Crystal, Space group, Functional, Result
Sr2FeO3Cl, P4/nmm, PBE, volume of the conventional unit cell 227.6 Å³; number of formula units Z 2; volume per atom 16.26 Å³
NiAu2As2, P21/c, r2SCAN+rVV10, cell volume (Z = 2) 180.0 Å³
CaAl2O4, P21/c, r2SCAN, unit-cell volume (Z = 8) 698.9 Å³
Rh3Ni2, R-3m, MACE-MPA-0 (machine-learned potential), "unit cell volume (hexagonal axes, 15 atoms) 196.2 Å³"
hexagonal osmium monoboride, -, r2SCAN, volume of the unit cell 20.62 Å³; number of atoms in the cell 2
B2 PdZn, Pm-3m, PBEsol, unit cell volume (2 atoms) 27.36 Å³
W2MoPd, P4/nmm, HSE06, cell volume V 123.0 Å³; number of atoms in the cell 8
Yb2Te5O13, P-1, r2SCAN+D4, unit cell volume (40 atoms) 596.0 Å³
Zr2CO, P4/mmm, TM, unit cell volume 49.69 Å³; number of formula units Z 1; volume per atom 12.42 Å³
MgGeO3, R32, MS0, unit cell volume (hexagonal axes) 287.9 Å³; number of atoms in the cell 30
diamond-cubic germanium, -, rev-vdW-DF2, unit cell volume (8 atoms) 193.3 Å³; volume per atom 24.16 Å³
ordered Zr0.2Ti0.8N, I4/m, PBEsol, unit-cell volume 197.0 Å³; number of atoms in the cell 20
AlB2-type scandium diboride, -, PBE, volume of the conventional unit cell 30.15 Å³; number of atoms in the cell 3
Cs4Au7Sn2, R-3m, PBEsol, "conventional cell volume (hexagonal axes, 39 atoms) 1193 Å³"
K2MnSi3O9, R3, PBE+U, cell volume V (hexagonal axes) 1292 Å³; number of atoms in the cell 90
InGa5P4, R3m, RPBE, unit cell volume (hexagonal axes) 688.2 Å³; number of formula units Z 3